Simulation summary

- BaCaCuGe<sub>3</sub> [Fmmm, no. 69]: DFT-r2SCAN enthalpy of formation -0.55 eV atom⁻¹
- Ba4NiTa10O30 [C2]: r²SCAN+U theoretical band gap 2.95 eV
- Fe<sub>5</sub>GaAl<sub>4</sub>(105) surface [P4/mmm, no. 123]: DFT-r2SCAN surface energy γ 1.56 J/m^2
- Na<sub>3</sub>VOS<sub>3</sub> [Cmc2<sub>1</sub>, no. 36], temp. 300 K: DFT-r2SCAN percentage ratio of third-order to harmonic forces under classical thermal sampling 19
- Ta<sub>2</sub>Cr<sub>3</sub>Si [P6<sub>3</sub>/mmc, no. 194]: DFT-r2SCAN number of electrons in occupied 5d states per Ta atom 4.0, E<sub>F</sub>-referenced center of mass of the occupied Ta 5d partial DOS -2.42 eV, number of electrons in occupied 3d states per Cr atom 5.2, E<sub>F</sub>-referenced center of mass of the occupied Cr 3d partial DOS -2.14 eV, number of electrons in occupied 3p states per Si atom 3.0, E<sub>F</sub>-referenced center of mass of the occupied Si 3p partial DOS -4.21 eV
- Li<sub>2</sub>ThPt<sub>2</sub> [I4/mmm, no. 139]: DFT-r2SCAN mean atomic volume 19.0 Å³ per atom
- TiPd<sub>3</sub>In<sub>2</sub> [P4/mmm, no. 123]: DFT-r2SCAN modulus of rigidity 44.9 GPa, modulus of elasticity 122 GPa, Poisson coefficient 0.36, density ρ 9.77 g/cc, K 142 GPa, A<sub>U</sub> 1.2
- Hg<sub>x</sub>Cd<sub>1−x</sub>S (x = 0.1875)/Hg<sub>0.125</sub>Zn<sub>0.875</sub>S<sub>0.125</sub>Se<sub>0.875</sub> heterostructure on GaAs(001): HSE06+SOC electron barrier from Hg<sub>0.1875</sub>Cd<sub>0.8125</sub>S into Hg<sub>0.125</sub>Zn<sub>0.875</sub>S<sub>0.125</sub>Se<sub>0.875</sub> 0.740 eV, hole barrier from Hg<sub>0.1875</sub>Cd<sub>0.8125</sub>S into Hg<sub>0.125</sub>Zn<sub>0.875</sub>S<sub>0.125</sub>Se<sub>0.875</sub> -0.480 eV, theoretical band gap of Hg<sub>0.1875</sub>Cd<sub>0.8125</sub>S 1.67 eV, theoretical band gap of Hg<sub>0.125</sub>Zn<sub>0.875</sub>S<sub>0.125</sub>Se<sub>0.875</sub> 1.93 eV
- Nb<sub>3</sub>WMo<sub>2</sub> [Imma, no. 74]: DFT-r2SCAN real part of the relative permittivity at 633 nm -3.8, ε<sub>2</sub> at 633 nm 19
- ScIn<sub>4</sub> [P2<sub>1</sub>/m, no. 11]: DFT-PBEsol average distance from the Sc site to its 12 nearest neighbors 3.173 Å
- W6SiAs [Pm-3]: HSEsol theoretical band gap 0.00 eV
- AlWO<sub>4</sub> [C2/m, no. 12], point defect V<sub>W</sub>, growth conditions giving the lowest defect formation energy: r²SCAN with HSE06 band edges (remark: further charges may be stable) formation energy in the +2 charge state with the Fermi level at the valence band maximum 2.55 eV, formation energy in the +1 charge state with the Fermi level at the valence band maximum 4.03 eV, formation energy in the 0 charge state with the Fermi level at the valence band maximum 5.58 eV, formation energy in the -1 charge state with the Fermi level at the valence band maximum 7.02 eV, formation energy in the -2 charge state with the Fermi level at the valence band maximum 8.35 eV
- Sc<sub>6</sub>PdTe<sub>2</sub> [P-62m, no. 189]: DFT-r2SCAN bare conduction-electron plasma energy E<sub>p</sub> 2.10 eV, lowest of the three principal unscreened plasma energies 1.22 eV, energy of the lowest-lying plasmon 15.07 eV, plasmonic FOM (−Re ε/Im ε) at 633 nm 0.16, α<sub>s</sub> (opaque sample) 48 %, visible light transmittance of a 10 nm film 38 %
- SrPt<sub>5</sub>Sb<sub>2</sub> [Immm, no. 71]: DFT-r2SCAN plasma frequency ω<sub>p</sub> 3.63 eV, rms Fermi velocity ⟨v_F²⟩^(1/2) 3.89 ×10⁵ m/s, ρ<sub>0λ</sub> product 16.3 ×10⁻¹⁶ Ω m², minimum unscreened plasma frequency 3.34 eV, maximum Drude plasma frequency 3.90 eV, figure of merit ρλ along the optimal transport axis 14.6 ×10⁻¹⁶ Ω m²
- K<sub>2</sub>Cu<sub>3</sub>PdF<sub>12</sub> [C2, no. 5]: DFT-r2SCAN m<sub>h</sub>* at 21° from [101] 16 mₑ
- Zr<sub>4</sub>AlC<sub>2</sub>(021) surface [Cmcm, no. 63], Zr-terminated, with C beneath: DFT-r2SCAN work function 3.00 eV
- Mg2HfPt3 [P4/mmm]: r²SCAN+SOC mean atomic volume 16.6 Å³ per atom
- Nb2PdSn [P21/m]: DFT-r2SCAN g(E<sub>F</sub>) 0.55 per eV per atom
- Zr<sub>2</sub>MnFe<sub>3</sub> [R-3m, no. 166]: DFT-r2SCAN V<sub>zz</sub> at the Zr nucleus 0.65 ×10²¹ V/m², Zr-site field-gradient asymmetry parameter 0.00, Zr quadrupolar coupling constant C<sub>Q</sub> (absolute value) 2.76 MHz, highest-frequency Zr NQR line 0.829 MHz, V<sub>zz</sub> at the Mn nucleus -5.16 ×10²¹ V/m², Mn-site field-gradient asymmetry parameter 0.00
- Sr2CuO2Cl2 [I4/mmm]: DFT-r2SCAN vibrational Helmholtz energy A<sub>vib</sub> at 50 K 40 meV/atom, vibrational Helmholtz energy A<sub>vib</sub> at 100 K 37 meV/atom, vibrational Helmholtz energy A<sub>vib</sub> at 200 K 22 meV/atom, vibrational Helmholtz energy A<sub>vib</sub> at 600 K -122 meV/atom, vibrational Helmholtz energy A<sub>vib</sub> at 1000 K -338 meV/atom
- BaPt4As6 [C2/c], (110) surface, ending in half a plane of Pt over Pt, from the bulk band edges: DFT-r2SCAN CBM depth below vacuum 4.49 eV
- SrAg4Bi3MnCr15O56 [P1]: DFT-r2SCAN enthalpy of formation -1.62 eV atom⁻¹
- GaAs(100)/CaCN<sub>2</sub>(01-12): r²SCAN+rVV10 with HSE06 band edges hole barrier from GaAs into CaCN<sub>2</sub> 2.20 eV, electron barrier from CaCN<sub>2</sub> into GaAs -1.35 eV
- FePd<sub>2</sub>Cu [I4/mmm, no. 139], 90° spin-spiral state: DFT-r2SCAN magnetic moment per atom 0.00 Bohr magnetons per atom
- Fe-1212 (Sr<sub>2</sub>YCu<sub>2</sub>FeO<sub>7</sub>) [Ima2, no. 46]: DFT-HSE06 theoretical minimum direct energy gap 3.16 eV
- Ga<sub>3</sub>Sn [Fm-3m, no. 225]: DFT-r2SCAN ratio of absorption cross-section to particle volume for a small sphere suspended in water at wavelengths of 400 to 700 nm 2.1 μm²/μm³, ratio of absorption cross-section to particle volume for a small sphere suspended in water at wavelengths of 700 to 1350 nm 0.86 μm²/μm³
- Ta<sub>3</sub>Ti<sub>2</sub>W<sub>3</sub> [Immm, no. 71], ε_[001] = +0.8%, uniaxial: EAM (force field) energy difference ΔE with respect to the unstrained lattice 0.797 meV/atom, uniaxial normal stress (compression negative) 1.858 GPa
- VSbO<sub>2</sub> [C2/m, no. 12]: DFT-r2SCAN average spin moment m<sub>s</sub> per V site including the moments it induces 2.13 μB
- Sc<sub>2</sub>RuSn [P4/mmm, no. 123]: DFT-r2SCAN (remark: metallic, and in good metals electrons carry most of the heat) electronic thermal conductivity at 300 K from the Wiedemann–Franz law (PBEsol) 33 W/mK, B/G ratio 2.46, speed of longitudinal sound waves 4.68 km/s, transverse acoustic velocity 2.41 km/s, Debye velocity 2.69 km/s, T<sub>D</sub> 297 K, minimum lattice thermal conductivity κ<sub>min</sub> 0.72 W/mK
- Ca<sub>3</sub>Tl<sub>3</sub>SeS<sub>2</sub>Cl<sub>3</sub> [Cm, no. 8], ε_[100] = +1%, uniaxial: r²SCAN+rVV10 theoretical min. direct gap 3.073 eV
- BaAl<sub>4</sub> [I4/mmm, no. 139]: DFT-r2SCAN avg. on-site spring constant k of Ba 75 N/m, avg. on-site spring constant k of Al 87 N/m
- amorphous Si56Na28B16 oxide: r²SCAN+rVV10 (remark: a learned potential made the glass) mean nearest-neighbour bond distance 1.857 Å, ΔE<sub>form</sub> -2.765 eV atom⁻¹